Crystal, Symmetry, Theory, Result
Sc-Fe-Rh compound Sc2Fe3Rh, No. 194, DFT-r2SCAN, average Bader volume per Sc atom 11.2 Å^3; average Bader volume per Fe atom 15.7 Å^3; average Bader volume per Rh atom 21.9 Å^3
Cs3AmF7 (cesium americium fluoride), No. 8, r2SCAN shifted to the HSE06 gap, "E_onset (direct absorption, α = 1/μm) 3.55 eV; calculated onset–gap separation (E_onset − E_gap) 0.02 eV; E_onset (direct absorption, α = 10/μm) 4.92 eV; 589 nm absorption coefficient due to k-conserving transitions 0.00 per μm; η_max of an ideal 0.5 μm thick solar cell (direct transitions only) 0.4 %"